Simulation summary

compound & symmetry & system & theory & result \\
\hline
PtN2 & Pa-3 & -1.5% uniaxial strain along [001] & DFT (PBEsol) & strain energy per atom 5.103 meV/atom; axial stress under uniaxial loading (tensile positive) -12.05 GPa \\
Ni3Ti-type Pt3Ti & - & +2% biaxial strain in the (0001) plane & r2SCAN meta-GGA & strain energy per atom 15.84 meV/atom; mean in-plane normal stress in the tension-positive convention 8.319 GPa \\
CsRb2InBr3Cl & Pm & -0.8% biaxial strain in the (001) plane & DFT (PBEsol) & strain energy per atom 0.246 meV/atom; mean in-plane normal stress in the tension-positive convention -0.126 GPa \\
Co2FeAl & Fm-3m & -3% biaxial strain in the (001) plane & SevenNet-0 (machine-learned potential) & strain energy per atom 9.206 meV/atom; mean in-plane normal stress in the tension-positive convention -4.070 GPa \\